First-principles data

[r²SCAN] MgAuAl (P-62m, hexagonal): free-carrier plasma energy without interband screening = 6.19 eV, energy of the lowest plasmon mode = 12.33 eV, Q_LSP (−ε′/ε″) at 633 nm = 1.6, solar-weighted absorptance of an optically thick sample = 21 %, visible light transmission (VLT) through a 10 nm film = 28 %, hyperbolic window width = 0.00 eV
[r²SCAN] HfNb4Ir5 (P4/mmm, tetragonal): free-carrier plasma energy without interband screening = 6.95 eV, smallest eigenvalue of the unscreened plasma frequency tensor = 6.47 eV, energy of the lowest plasmon mode = 13.27 eV, solar-weighted absorptance of an optically thick sample = 38 %, visible light transmission (VLT) through a 10 nm film = 14 %, hyperbolic window width = 0.00 eV
[r²SCAN] Sr2Pd4AlGe3 (P-4m2, tetragonal): free-carrier plasma energy without interband screening = 4.77 eV, smallest eigenvalue of the unscreened plasma frequency tensor = 3.65 eV, energy of the lowest plasmon mode = 13.03 eV, Q_LSP (−ε′/ε″) at 633 nm = 0.91, solar-weighted absorptance of an optically thick sample = 32 %, visible light transmission (VLT) through a 10 nm film = 40 %
[r²SCAN] Au2GeBi (R3m, rhombohedral): free-carrier plasma energy without interband screening = 6.98 eV, smallest eigenvalue of the unscreened plasma frequency tensor = 6.85 eV, energy of the lowest plasmon mode = 10.73 eV, Q_LSP (−ε′/ε″) at 633 nm = 0.77, solar-weighted absorptance of an optically thick sample = 24 %, visible light transmission (VLT) through a 10 nm film = 15 %
[r²SCAN] Pd5PtAs (P4/mmm, tetragonal): free-carrier plasma energy without interband screening = 5.11 eV, smallest eigenvalue of the unscreened plasma frequency tensor = 4.41 eV, energy of the lowest plasmon mode = 21.66 eV, Q_LSP (−ε′/ε″) at 633 nm = 0.34, solar-weighted absorptance of an optically thick sample = 34 %, visible light transmission (VLT) through a 10 nm film = 25 %
[r2SCAN+rVV10] Ra4TeI5 (Immm, orthorhombic): free-carrier plasma energy without interband screening = 1.67 eV, smallest eigenvalue of the unscreened plasma frequency tensor = 0.57 eV, energy of the lowest plasmon mode = 0.96 eV, onset of interband transitions = 1.08 eV, optical transparency window width ΔE above the plasmon = 0.12 eV, solar-weighted absorptance of an optically thick sample = 83 %
[r²SCAN] Pt4Ag (R-3m, rhombohedral): free-carrier plasma energy without interband screening = 6.82 eV, smallest eigenvalue of the unscreened plasma frequency tensor = 4.88 eV, Q_LSP (−ε′/ε″) at 633 nm = 0.94, solar-weighted absorptance of an optically thick sample = 23 %, visible light transmission (VLT) through a 10 nm film = 21 %, hyperbolic window width = 0.00 eV
[r²SCAN] Ti2NbV (F-43m, cubic): free-carrier plasma energy without interband screening = 3.85 eV, energy of the lowest plasmon mode = 9.51 eV, solar-weighted absorptance of an optically thick sample = 44 %, visible light transmission (VLT) through a 10 nm film = 25 %, average interband ε₂ between 800 and 2500 nm = 37
[r²SCAN] Rh2IrZn8 (Immm, orthorhombic): free-carrier plasma energy without interband screening = 4.87 eV, smallest eigenvalue of the unscreened plasma frequency tensor = 3.41 eV, energy of the lowest plasmon mode = 14.05 eV, Q_LSP (−ε′/ε″) at 633 nm = 0.17, solar-weighted absorptance of an optically thick sample = 42 %, visible light transmission (VLT) through a 10 nm film = 30 %
[r²SCAN] Zr3Pt3Zn2Al (Amm2, orthorhombic): free-carrier plasma energy without interband screening = 3.58 eV, smallest eigenvalue of the unscreened plasma frequency tensor = 2.15 eV, energy of the lowest plasmon mode = 14.90 eV, solar-weighted absorptance of an optically thick sample = 44 %, visible light transmission (VLT) through a 10 nm film = 19 %, hyperbolic window width = 0.00 eV
[r²SCAN] NbCuZn11 (C2/m, monoclinic): free-carrier plasma energy without interband screening = 4.37 eV, smallest eigenvalue of the unscreened plasma frequency tensor = 3.92 eV, energy of the lowest plasmon mode = 13.29 eV, solar-weighted absorptance of an optically thick sample = 41 %, visible light transmission (VLT) through a 10 nm film = 16 %, hyperbolic window width = 0.00 eV
[r²SCAN] Ba2NiGa7 (P-4m2, tetragonal): free-carrier plasma energy without interband screening = 4.07 eV, smallest eigenvalue of the unscreened plasma frequency tensor = 3.08 eV, energy of the lowest plasmon mode = 11.98 eV, Q_LSP (−ε′/ε″) at 633 nm = 0.18, solar-weighted absorptance of an optically thick sample = 40 %, visible light transmission (VLT) through a 10 nm film = 23 %
[r²SCAN] Sc2Ti3TaN6 (C2/m, monoclinic): free-carrier plasma energy without interband screening = 5.26 eV, smallest eigenvalue of the unscreened plasma frequency tensor = 4.41 eV, energy of the lowest plasmon mode = 2.70 eV, optical transparency window width ΔE above the plasmon = 0.00 eV, Q_LSP (−ε′/ε″) at 633 nm = 2.8, solar-weighted absorptance of an optically thick sample = 27 %
[r²SCAN] Cu2ZrSi (Cmcm): free-carrier plasma energy without interband screening = 3.34 eV, smallest eigenvalue of the unscreened plasma frequency tensor = 2.92 eV, energy of the lowest plasmon mode = 17.16 eV, solar-weighted absorptance of an optically thick sample = 47 %, visible light transmission (VLT) through a 10 nm film = 22 %, hyperbolic window width = 0.00 eV
[r²SCAN] Sr2NiGa3 (Pmm2, orthorhombic): free-carrier plasma energy without interband screening = 4.14 eV, smallest eigenvalue of the unscreened plasma frequency tensor = 2.89 eV, energy of the lowest plasmon mode = 11.54 eV, Q_LSP (−ε′/ε″) at 633 nm = 0.60, solar-weighted absorptance of an optically thick sample = 41 %, visible light transmission (VLT) through a 10 nm film = 42 %
[r²SCAN] LaRh2GeSb (P4/nmm, tetragonal): free-carrier plasma energy without interband screening = 3.59 eV, smallest eigenvalue of the unscreened plasma frequency tensor = 1.93 eV, energy of the lowest plasmon mode = 15.65 eV, Q_LSP (−ε′/ε″) at 633 nm = 0.04, solar-weighted absorptance of an optically thick sample = 46 %, visible light transmission (VLT) through a 10 nm film = 37 %
[r²SCAN] LaPtGaSi (Cmcm): free-carrier plasma energy without interband screening = 4.69 eV, smallest eigenvalue of the unscreened plasma frequency tensor = 2.57 eV, energy of the lowest plasmon mode = 15.14 eV, Q_LSP (−ε′/ε″) at 633 nm = 0.10, solar-weighted absorptance of an optically thick sample = 45 %, visible light transmission (VLT) through a 10 nm film = 32 %
[r²SCAN] Rh5PdSn3 (P6_3/mcm, hexagonal): free-carrier plasma energy without interband screening = 2.98 eV, smallest eigenvalue of the unscreened plasma frequency tensor = 2.34 eV, energy of the lowest plasmon mode = 17.33 eV, Q_LSP (−ε′/ε″) at 633 nm = 0.21, solar-weighted absorptance of an optically thick sample = 42 %, visible light transmission (VLT) through a 10 nm film = 28 %
[r²SCAN] Sr2Pd3GaSn4 (P-4m2): free-carrier plasma energy without interband screening = 4.79 eV, smallest eigenvalue of the unscreened plasma frequency tensor = 3.33 eV, energy of the lowest plasmon mode = 12.10 eV, Q_LSP (−ε′/ε″) at 633 nm = 0.60, solar-weighted absorptance of an optically thick sample = 37 %, visible light transmission (VLT) through a 10 nm film = 36 %
[r2SCAN+rVV10] Ba2SrSn2As4 (C2/m, monoclinic): free-carrier plasma energy without interband screening = 2.91 eV, smallest eigenvalue of the unscreened plasma frequency tensor = 0.30 eV, energy of the lowest plasmon mode = 11.59 eV, onset of interband transitions = 0.38 eV, solar-weighted absorptance of an optically thick sample = 58 %, visible light transmission (VLT) through a 10 nm film = 35 %
[r²SCAN] Mn2FePd5 (I4/mmm, tetragonal): free-carrier plasma energy without interband screening = 3.62 eV, smallest eigenvalue of the unscreened plasma frequency tensor = 3.40 eV, Q_LSP (−ε′/ε″) at 633 nm = 0.03, solar-weighted absorptance of an optically thick sample = 38 %, visible light transmission (VLT) through a 10 nm film = 16 %, hyperbolic window width = 0.00 eV
[r²SCAN] Nb12P7 (P-6, hexagonal): free-carrier plasma energy without interband screening = 1.49 eV, smallest eigenvalue of the unscreened plasma frequency tensor = 1.30 eV, energy of the lowest plasmon mode = 21.17 eV, Q_LSP (−ε′/ε″) at 633 nm = 0.03, solar-weighted absorptance of an optically thick sample = 39 %, visible light transmission (VLT) through a 10 nm film = 17 %
[r²SCAN] DyZn2 (Imma, orthorhombic): free-carrier plasma energy without interband screening = 4.23 eV, smallest eigenvalue of the unscreened plasma frequency tensor = 3.85 eV, energy of the lowest plasmon mode = 13.37 eV, Q_LSP (−ε′/ε″) at 633 nm = 0.50, solar-weighted absorptance of an optically thick sample = 39 %, visible light transmission (VLT) through a 10 nm film = 38 %
[r²SCAN] Ca3Ag3In8 (Immm, orthorhombic): free-carrier plasma energy without interband screening = 4.12 eV, smallest eigenvalue of the unscreened plasma frequency tensor = 3.55 eV, energy of the lowest plasmon mode = 10.81 eV, Q_LSP (−ε′/ε″) at 633 nm = 0.20, solar-weighted absorptance of an optically thick sample = 35 %, visible light transmission (VLT) through a 10 nm film = 17 %